DFT results

TiZrHfTe₆ (P3m1)
functional: vdW-DF3-opt2
unit cell volume (9 atoms): 258.7 Å³
volume per atom: 28.75 Å³

Bi₂SnSe₂Te₂ (R3m)
functional: rVV10
unit cell volume (hexagonal axes, Z = 3): 686.3 Å³
volume per atom: 32.68 Å³

Ca2HfGeO6 (P21/c)
functional: r2SCAN
unit cell volume: 230.4 Å³
number of atoms in the cell: 20
volume per atom: 11.52 Å³

VNb₃Ti₂N₆ (Cm)
functional: PBE
unit cell volume (24 atoms): 242.9 Å³
volume per atom: 10.12 Å³

ZnCdSSe (P3m1)
functional: PBEsol
unit cell volume: 94.35 Å³
number of formula units Z: 1

Ta3NbO10 (Cm)
functional: r2SCAN
unit cell volume: 387.8 Å³
number of atoms in the cell: 28
volume per atom: 13.85 Å³

allabogdanite (Fe₂P) (Pnma)
functional: r2SCAN
unit cell volume (12 atoms): 133.1 Å³

Hf3Ru3BiAsP (P-6)
functional: PBE
unit cell volume (Z = 1): 157.0 Å³

InCoBaO₄ (P2₁)
functional: r2SCAN+U
unit cell volume: 369.6 Å³
number of atoms in the cell: 28
volume per atom: 13.20 Å³

PbRe₂ (I4/mmm)
functional: PBE
unit cell volume: 115.6 Å³
number of formula units Z: 2

Zn₂Mg₂Na₄SbAs₃ (Fmm2)
functional: HSE06
unit cell volume: 1104 Å³
number of formula units Z: 4

Ba₄Ge₂SeS₇ (P1)
functional: HSE06
unit cell volume (14 atoms): 401.2 Å³
volume per atom: 28.66 Å³

SnPb₂STe₂ (P-3m1)
functional: PBEsol
unit cell volume (6 atoms): 179.6 Å³
volume per atom: 29.93 Å³

IrCs₂ClBr₅ (I4mm)
functional: HSE12s
unit cell volume: 637.3 Å³
number of formula units Z: 2

Cu₃Pd₂Co₂ (Imm2)
functional: PET-OMat-S (machine-learned potential)
unit cell volume (Z = 2): 177.9 Å³
volume per atom: 12.70 Å³

MnBN₂ (P-6m2)
functional: rev-vdW-DF2
unit cell volume (Z = 1): 49.68 Å³

Sr₃SbN (P6₃/mmc)
functional: r2SCAN+rVV10
unit cell volume (Z = 4): 558.2 Å³
volume per atom: 27.91 Å³

MgPb₂Si₂O₇ (P-42₁m)
functional: SevenNet-0 (machine-learned potential)
unit cell volume: 355.1 Å³
number of formula units Z: 2

Ga4P3Bi (P-43m)
functional: MACE-MPA-0 (machine-learned potential)
unit cell volume (Z = 1): 190.2 Å³

Sb2InSn (P4/mmm)
functional: r2SCAN
unit cell volume: 114.0 Å³
number of formula units Z: 1

ScS₂ (P2)
functional: r2SCAN+rVV10
unit cell volume (12 atoms): 263.4 Å³

AlInPSb (Pmm2)
functional: AM05
unit cell volume: 215.8 Å³
number of formula units Z: 2

Nb₅Ta₃ (P4/mmm)
functional: PBEsol
unit cell volume: 140.6 Å³
number of atoms in the cell: 8
volume per atom: 17.58 Å³

PdK₂H₆ (Fm-3m)
functional: MACE-MPA-0 (machine-learned potential)
unit cell volume: 555.4 Å³
number of atoms in the cell: 36
volume per atom: 15.43 Å³